First-principles data

Crystal; Symmetry; Functional; Result
Pb3S2Te; C2/m; PET-OMAD-S (machine-learned potential); "cell volume 340.3 Å³; number of atoms in the cell 12"
Pr2Tc2O7; Fd-3m; DFT (r2SCAN); cell volume (88 atoms) 1160 Å³
RbAl3Sn2As6; I-4m2; r2SCAN+rVV10; "cell volume 631.2 Å³; number of atoms in the cell 24"
NaNbO3; R3c; DFT (PBE); "cell volume (hexagonal axes) 370.8 Å³; number of formula units Z 6; volume per atom 12.36 Å³"